Computed values

| crystal | system | theory | density of states within about 0.2 eV of the Fermi energy [states/eV per atom] | strain energy [meV per atom] | σ (uniaxial, tension positive) [GPa] |
|---|---|---|---|---|---|
| epsilon-Ti2N | uniaxially strained by +2.4% along [110] | LDA | 0.482 | 7.848 | 9.093 |